DFT results

Compound  Space group  System  Method  Result
CdAl4As4S  R3m  -  r2SCAN + spin-orbit coupling  a-axis electrical conductivity per relaxation time σ/τ of the undoped material at 900 K 7.8e-05 ×10¹⁸ per Ω m s; σ_cc/τ at zero doping and T = 900 K 2.8e-05 ×10¹⁸ per Ω m s
Ti3Sn  Pm-3m  -0.8% (001) biaxial strain  PET-OMat-S (machine-learned potential)  energy relative to the unstrained structure 0.132 meV per atom; mean in-plane stress σ_∥ (positive = tensile) -0.087 GPa
Ba3Ag2Au4  C2/m  -  r²SCAN  incompressibility 47 GPa
YPt4Ga6  P-6m2  -  r²SCAN  cell volume per atom 17 Å3/atom